DFT results

* monoclinic SeTe₃W₂ (Pm), at 600 K: r2SCAN+rVV10 cubic forces at classical thermal displacements percent of harmonic 20, four phonon percent of heat carrying phonons scattering 4, tunnelling percent of conductivity 2
* V4O3F9 (P1): r2SCAN+U formation energy -2.94 eV/atom
* La5IrSn2 (Pbam): r2SCAN field gradient Vzz (Sn) 5.39 ×10²¹ V/m², field gradient's asymmetry (Sn) 0.15
* tetragonal NaPZn (P4/nmm), C_{P} center: r2SCAN with HSE06 band edges transition level above valence band (0/-1) 0.41 eV, transition level below conduction band (0/-1) 1.36 eV
* cubic MgN₂O₆ (Pa3̄): r2SCAN electronic permittivity 2.36, ionic permittivity 2.23, refractive index 1.54, birefringence 0.000, reflectance below the gap 0.045, electronic polarisability 8.01 Å³ per formula unit
* rhombohedral MoTa₄ (R3̄m), +0.75% uniaxial strain along [11-20]: r2SCAN lowest optical phonon at the zone centre (negative if imaginary) 122.8 cm⁻¹
* orthorhombic BaGd₂Se₄ (Pnma), at 300 K: r2SCAN+rVV10 lattice thermal conductivity within one 100 nm grain (a) 1.0 W/(m K), lattice thermal conductivity within one 100 nm grain (b) 2.6 W/(m K), lattice thermal conductivity within one 100 nm grain (c) 1.2 W/(m K)
* orthorhombic AgCu₂GaS₄ (Pmn2₁), -2% uniaxial strain along [001]: PBEsol volume 18.7 Å³/atom
* orthorhombic AsCsGa₂NaSb₇ (Pmn2₁): r2SCAN+rVV10 formation energy -0.28 eV/atom
* CdP₂Si chalcopyrite, +1.2% uniaxial strain along [110]: r2SCAN (remark: without LO-TO splitting) highest zone-center phonon 476 cm-1
* TaVMn2Fe2Ge2 (P-4m2): r2SCAN density 9.05 g/cm³
* tetragonal Al₂CFe₆ (P4/mmm): r2SCAN nearest neighbours (Fe–C) 1.92 Å, nearest neighbours (Fe–Fe) 2.48 Å, nearest neighbours (Fe–Al) 2.59 Å
* Th3P4-type Nd₃Se₄: r2SCAN+rVV10 nearest neighbours (Nd–Se) 2.99 Å
* monoclinic HfLi₂Se₃ (C2/m): r2SCAN shifted to the HSE06 gap refractive index at 589 nm (perpendicular to the ab plane) 2.81, refractive index at 589 nm (along b) 3.09, refractive index at 589 nm (along a) 3.09
* orthorhombic Ag₃Ba₃In (Cmcm): r2SCAN bulk modulus 30 GPa
* zinc-blende AlAs (F-43m): r2SCAN (remark: signs depend on the cell's orientation) electrons' part of the Pockels coefficient (r41) -1.56 pm/V